DFT results

Crystal & Space group & measured & Method & Remark & Formation energy [eV per atom] \\
\hline
Cu$_{2}$PdTiZn & P2$_{1}$/m & - & r2SCAN meta-GGA & - & -0.27 \\
AuInMg$_{2}$ & Cmmm & - & r2SCAN meta-GGA & - & -0.32 \\
LiMnS$_{4}$Zr & Imma & - & MACE-MPA-0 (machine-learned potential) & - & -1.15 \\
IrSb$_{2}$Zr$_{6}$ & P$\bar{6}$2m & - & r2SCAN meta-GGA & - & -0.79 \\
C$_{3}$H$_{6}$N$_{8}$ & P$\bar{1}$ & - & r2SCAN+rVV10 & - & 0.04 \\
IPb$_{2}$Sb & R$\bar{3}$m & - & r2SCAN meta-GGA & - & -0.42 \\
As$_{2}$In$_{4}$NSb & P3m1 & - & BEEF-vdW & - & 0.10 \\
Ag$_{4}$Pd$_{2}$Sr & I4/mmm & - & r2SCAN meta-GGA & - & -0.23 \\
Ba$_{2}$MgSn$_{3}$ & Cm & - & r2SCAN meta-GGA & - & -0.64 \\
Al$_{2}$CoSn & P6$_{3}$/mmc & - & MS-PBEl & doubtful: it includes the strain energy of another functional's geometry & -0.09 \\
beta-uranium trioxide & P2$_{1}$ & formation enthalpy = -1220 kJ/mol (β) & DFT (PBE) & - & -2.96 \\
CaSnBr4 & C2/m & - & r2SCAN+rVV10 & - & -1.75 \\